Calculated properties

AgMgF₆ (P-1, triclinic) by r2SCAN meta-GGA => mean atomic spin moment of silver including its induced spin density 1 μ_B
PbTcI₆ (C2/m, monoclinic) by r2SCAN+rVV10 => mean atomic spin moment of technetium including its induced spin density 3 μ_B
Mg₁₄ZnVO₁₆ (Pmmm, orthorhombic) by r2SCAN meta-GGA => mean atomic spin moment of vanadium including its induced spin density 2.96 μ_B
CuGaCr4S8 (F-43m) by r2SCAN meta-GGA => mean atomic spin moment of chromium including its induced spin density 3 μ_B
rhodochrosite (MnCO3) (R-3c) by r2SCAN+U => mean atomic spin moment of manganese including its induced spin density 5 μ_B
V₂MnFe (P4/mmm, tetragonal) by r2SCAN meta-GGA => mean atomic spin moment of vanadium including its induced spin density 2.18 μ_B, mean atomic spin moment of manganese including its induced spin density 2.89 μ_B, mean atomic spin moment of iron including its induced spin density 2.47 μ_B
Ba₂ThRuO₆ (C2/m, monoclinic) by r2SCAN meta-GGA => mean atomic spin moment of ruthenium including its induced spin density 1.93 μ_B
LiMgCoF6 (P42nm) by r2SCAN+U => mean atomic spin moment of cobalt including its induced spin density 4 μ_B
Ag₃ReCl₂F₆ (C2/m, monoclinic) by r2SCAN meta-GGA => mean atomic spin moment of rhenium including its induced spin density 2 μ_B
NaMnF₃ (Pnma, orthorhombic) by r2SCAN+U => mean atomic spin moment of manganese including its induced spin density 5 μ_B
CoTi₂O₅ (C2/c, monoclinic) by r2SCAN+U => mean atomic spin moment of cobalt including its induced spin density 3 μ_B
Tl2NiCrF6 (I4/mmm) by r2SCAN+U => mean atomic spin moment of nickel including its induced spin density 2 μ_B, mean atomic spin moment of chromium including its induced spin density 4 μ_B
TlAgMnI₄ (I-4, tetragonal) by r2SCAN+U+rVV10 => mean atomic spin moment of manganese including its induced spin density 5 μ_B
Ca₃ZnCoO₆ (C2/c, monoclinic) by r2SCAN+U => mean atomic spin moment of cobalt including its induced spin density 1 μ_B
Co₃Sb₄O₆F₆ (R3, rhombohedral) by r2SCAN meta-GGA => mean atomic spin moment of cobalt including its induced spin density 2.95 μ_B
CuMn₂O₄ (I4₁/amd, tetragonal) by r2SCAN meta-GGA => mean atomic spin moment of manganese including its induced spin density 3.49 μ_B
CaCoSnO₄ (Imma, orthorhombic) by r2SCAN+U => mean atomic spin moment of cobalt including its induced spin density 3 μ_B
MnSb₂F₈ (C2/m, monoclinic) by r2SCAN+U+rVV10 => mean atomic spin moment of manganese including its induced spin density 5 μ_B
A-site-ordered perovskite SrCu₃Ru₄O₁₂ by r2SCAN meta-GGA => mean atomic spin moment of copper including its induced spin density 0.51 μ_B, mean atomic spin moment of ruthenium including its induced spin density 1.63 μ_B
Li₂CrO₂ (Immm, orthorhombic) by r2SCAN meta-GGA => mean atomic spin moment of chromium including its induced spin density 3.76 μ_B
CsMnS₂ (C2/m, monoclinic) by r2SCAN meta-GGA => mean atomic spin moment of manganese including its induced spin density 3.61 μ_B
InMoO₄ (Cmmm, orthorhombic) by r2SCAN+U => mean atomic spin moment of molybdenum including its induced spin density 1 μ_B
Rb2CrO3 (C2/c) by r2SCAN+U => mean atomic spin moment of chromium including its induced spin density 2 μ_B
Bi2NiTcO6 (P21/c) by r2SCAN meta-GGA => mean atomic spin moment of nickel including its induced spin density 1.87 μ_B, mean atomic spin moment of technetium including its induced spin density 2.87 μ_B
CuAuO₂ (C2/m, monoclinic) by r2SCAN meta-GGA => mean atomic spin moment of copper including its induced spin density 0.30 μ_B
NiHfAsO₆ (P4₂nm, tetragonal) by r2SCAN+U => mean atomic spin moment of nickel including its induced spin density 1 μ_B
CoCrO₄ (Pnma, orthorhombic) by r2SCAN+U => mean atomic spin moment of cobalt including its induced spin density 3 μ_B
Sc2MnZnC (P4/mmm) by r2SCAN meta-GGA (remark: With all its spins parallel, the crystal lies 288 meV per spin above this order in r2SCAN, which is far more than in the model. So its spins don't follow the model, and none of these values can be relied on) => mean atomic spin moment of manganese including its induced spin density 2.55 μ_B